Calculated properties

WC predicts that SrAu3Ga (I4mm) has an electronic density of states near the Fermi level (within about 0.2 eV) of 0.384 states/eV per atom.

DFT (PBEsol) gives Ga6Au3Sr2(10-10) surface (P-62m) (slab thickness = 6.8 Å) an electronic density of states near the Fermi level (within about 0.2 eV) of 0.397 states/eV per atom.

HSEsol+SOC predicts that Ga4In2AuAgLa2 (C2) ((001)-plane biaxial strain: +0.8%) has an electronic density of states near the Fermi level (within about 0.2 eV) of 0.239 states/eV per atom.

DFT (PBEsol) predicts that CoW8 (I4/mmm) (at the lattice parameters of V8Co) has an electronic density of states near the Fermi level (within about 0.2 eV) of 0.812 states/eV per atom, a spin polarization around the Fermi energy of -7.81 % and a largest local spin magnetic moment μ_spin of 0.609 μ_B.

vdW-DF3-opt1 gives AuPd5 (P4/mmm) an electronic density of states near the Fermi level (within about 0.2 eV) of 1.820 states/eV per atom.

HISS gives Au4Ba3Sr (P3m1) (at the lattice parameters of SrCa3Au4) an electronic density of states near the Fermi level (within about 0.2 eV) of 0.507 states/eV per atom.

r2SCAN meta-GGA predicts that PdTa2 (P4/nmm) (under +1.5% shear between [001] and [100]) has an electronic density of states near the Fermi level (within about 0.2 eV) of 0.783 states/eV per atom, a strain energy of 1.045 meV atom⁻¹ and a shear stress σ_s of 1.341 GPa.

DFT (PBEsol) predicts that HfAu4Zn (F-43m) has an electronic density of states near the Fermi level (within about 0.2 eV) of 0.422 states/eV per atom, a VRH shear modulus G of 32.34 GPa, a Hill-averaged Young's modulus of 90.78 GPa, a C11 of 176.7 GPa, a C12 of 146.6 GPa and a C44 of 53.65 GPa.

DFT (PBEsol) gives SnCuPdLu (F-43m) (at the lattice parameters of ScPdCuSn) an electronic density of states near the Fermi level (within about 0.2 eV) of 0.317 states/eV per atom and a mean Fermi speed of 6.387 10⁵ m/s.

v2-sregTM gives Sn2Zr6O (P-3m1) an electronic density of states near the Fermi level (within about 0.2 eV) of 0.859 states/eV per atom.

r²SCAN+SOC gives Al4Zn3La2In (P-4m2) an electronic density of states near the Fermi level (within about 0.2 eV) of 0.255 states/eV per atom.

optB88-vdW predicts that InVHf2 (P4/mmm) ((001)-plane biaxial strain: -0.5%) has an electronic density of states near the Fermi level (within about 0.2 eV) of 1.058 states/eV per atom and a mean Fermi speed of 2.891 10⁵ m/s.

optB86b-vdW gives HgAg2SiSe3Te (Cm) an electronic density of states near the Fermi level (within about 0.2 eV) of 0.065 states/eV per atom.

LAK predicts that TiTa2Mg (P4/mmm) has an electronic density of states near the Fermi level (within about 0.2 eV) of 0.949 states/eV per atom and a mean Fermi speed of 2.823 10⁵ m/s.

DFT-LDA gives Zn2Ag2MgSr (P-3m1) an electronic density of states near the Fermi level (within about 0.2 eV) of 0.420 states/eV per atom.

DFT (PBEsol) gives Pt5Y2P2 (P4/mmm) (at the lattice parameters of Y2Rh5P2) an electronic density of states near the Fermi level (within about 0.2 eV) of 0.337 states/eV per atom.

r2SCAN meta-GGA predicts that La2AgSi (Fm-3m) has an electronic density of states near the Fermi level (within about 0.2 eV) of 0.932 states/eV per atom and a mean Fermi speed of 2.384 10⁵ m/s.

DFT (PBEsol) gives PtPdSr2Ge6 (Amm2) an electronic density of states near the Fermi level (within about 0.2 eV) of 0.333 states/eV per atom.

MGGAC gives Zr2PdCu (P4/mmm) an electronic density of states near the Fermi level (within about 0.2 eV) of 1.081 states/eV per atom and a mean Fermi speed of 3.196 10⁵ m/s.

r²SCAN+D3(BJ)-ATM predicts that PdWNbZr (Immm) (-2% uniaxial deformation along [010]) has an electronic density of states near the Fermi level (within about 0.2 eV) of 0.691 states/eV per atom, a strain energy of 3.397 meV atom⁻¹ and a uniaxial stress (tension positive) of -3.324 GPa.

DFT (PBEsol) predicts that FeMn2Si (Pmmm) (remark: doubtful) has an electronic density of states near the Fermi level (within about 0.2 eV) of 0.821 states/eV per atom, a mean Fermi speed of 1.772 10⁵ m/s, a spin polarization around the Fermi energy of 76.17 %, a VRH shear modulus G of 128.4 GPa, a Hill-averaged Young's modulus of 326.4 GPa and a largest local spin magnetic moment μ_spin of 2.238 μ_B.

HISS+SOC predicts that W4CuAl3 (P3m1) has an electronic density of states near the Fermi level (within about 0.2 eV) of 0.345 states/eV per atom.

HSE06 hybrid DFT predicts that PtRu (P4/mmm) has an electronic density of states near the Fermi level (within about 0.2 eV) of 0.895 states/eV per atom and a mean Fermi speed of 7.433 10⁵ m/s.

DFT (PBEsol) gives Cu4Y (I4/mmm) an electronic density of states near the Fermi level (within about 0.2 eV) of 0.446 states/eV per atom.